Simulation summary

DFT-r2SCAN gives Zr5Rh in P4/mmm (remark: metallic, and in good metals electrons carry most of the heat) a Pugh's ductility index (B/G) of 2.50, a compressional wave velocity of 4.79 km/s, a v<sub>t</sub> of 2.44 km/s, a v<sub>m</sub> of 2.74 km/s, a T<sub>Debye</sub> of 294 K and a minimum lattice thermal conductivity of 0.70 W/(m·K).
r2SCAN+rVV10 predicts that Na<sub>2</sub>PbI<sub>4</sub> in Cmmm, No. 65 has a Pugh's ductility index (B/G) of 1.72, a compressional wave velocity of 2.31 km/s, a v<sub>t</sub> of 1.32 km/s, a v<sub>m</sub> of 1.47 km/s, a T<sub>Debye</sub> of 131 K and a minimum lattice thermal conductivity of 0.25 W/(m·K).
DFT-r2SCAN gives Ba3Ir2Ga3 in Cmcm (remark: metallic, and in good metals electrons carry most of the heat) a Pugh's ductility index (B/G) of 2.94, a compressional wave velocity of 2.80 km/s, a v<sub>t</sub> of 1.35 km/s, a v<sub>m</sub> of 1.52 km/s, a T<sub>Debye</sub> of 151 K and a minimum lattice thermal conductivity of 0.34 W/(m·K).
DFT-r2SCAN gives PdCuZn<sub>2</sub> in P4/mmm, No. 123 (remark: metallic, and in good metals electrons carry most of the heat) a Pugh's ductility index (B/G) of 3.45, a compressional wave velocity of 4.64 km/s, a v<sub>t</sub> of 2.12 km/s, a v<sub>m</sub> of 2.39 km/s, a T<sub>Debye</sub> of 301 K and a minimum lattice thermal conductivity of 0.88 W/(m·K).
r2SCAN+U predicts that NiCo<sub>2</sub>F<sub>6</sub> in P4<sub>2</sub>/mnm, No. 136 has a Pugh's ductility index (B/G) of 3.23, a compressional wave velocity of 6.00 km/s, a v<sub>t</sub> of 2.81 km/s, a v<sub>m</sub> of 3.17 km/s, a T<sub>Debye</sub> of 417 K and a minimum lattice thermal conductivity of 1.3 W/(m·K).
DFT-r2SCAN predicts that NbCoIrGa in I-4m2, No. 119 (remark: metallic, and in good metals electrons carry most of the heat) has a Pugh's ductility index (B/G) of 2.87, a compressional wave velocity of 5.36 km/s, a v<sub>t</sub> of 2.62 km/s, a v<sub>m</sub> of 2.94 km/s, a T<sub>Debye</sub> of 363 K and a minimum lattice thermal conductivity of 1.0 W/(m·K).
r2SCAN+U gives Zn<sub>4</sub>CoO<sub>5</sub> in P3m1, No. 156 a Pugh's ductility index (B/G) of 3.70, a compressional wave velocity of 6.01 km/s, a v<sub>t</sub> of 2.68 km/s, a v<sub>m</sub> of 3.02 km/s, a T<sub>Debye</sub> of 395 K and a minimum lattice thermal conductivity of 1.2 W/(m·K).
DFT-r2SCAN gives Y4Mg3Ni2 in P2/m (remark: metallic, and in good metals electrons carry most of the heat) a Pugh's ductility index (B/G) of 2.01, a compressional wave velocity of 4.43 km/s, a v<sub>t</sub> of 2.42 km/s, a v<sub>m</sub> of 2.70 km/s, a T<sub>Debye</sub> of 279 K and a minimum lattice thermal conductivity of 0.62 W/(m·K).
DFT-r2SCAN gives CaMnRuGe2 in I-4m2 (remark: metallic, and in good metals electrons carry most of the heat) a Pugh's ductility index (B/G) of 1.78, a compressional wave velocity of 5.15 km/s, a v<sub>t</sub> of 2.92 km/s, a v<sub>m</sub> of 3.24 km/s, a T<sub>Debye</sub> of 369 K and a minimum lattice thermal conductivity of 0.89 W/(m·K).
r2SCAN+U predicts that CoMnCrO<sub>4</sub> in Imma, No. 74 has a Pugh's ductility index (B/G) of 2.89, a compressional wave velocity of 7.25 km/s, a v<sub>t</sub> of 3.53 km/s, a v<sub>m</sub> of 3.96 km/s, a T<sub>Debye</sub> of 542 K and a minimum lattice thermal conductivity of 1.7 W/(m·K).
DFT-r2SCAN predicts that La2GaSi3 in Imm2 (remark: metallic, and in good metals electrons carry most of the heat) has a Pugh's ductility index (B/G) of 1.66, a compressional wave velocity of 5.17 km/s, a v<sub>t</sub> of 2.99 km/s, a v<sub>m</sub> of 3.32 km/s, a T<sub>Debye</sub> of 352 K and a minimum lattice thermal conductivity of 0.79 W/(m·K).
DFT-r2SCAN gives Ag2Pt2O7 in Fd-3m (remark: metallic, and in good metals electrons carry most of the heat) a Pugh's ductility index (B/G) of 2.22, a compressional wave velocity of 5.59 km/s, a v<sub>t</sub> of 2.97 km/s, a v<sub>m</sub> of 3.32 km/s, a T<sub>Debye</sub> of 437 K and a minimum lattice thermal conductivity of 1.3 W/(m·K).
DFT-r2SCAN predicts that Ti<sub>4</sub>AgGa<sub>5</sub> in P4/mmm, No. 123 (remark: metallic, and in good metals electrons carry most of the heat) has a Pugh's ductility index (B/G) of 2.01, a compressional wave velocity of 5.41 km/s, a v<sub>t</sub> of 2.96 km/s, a v<sub>m</sub> of 3.30 km/s, a T<sub>Debye</sub> of 393 K and a minimum lattice thermal conductivity of 1.0 W/(m·K).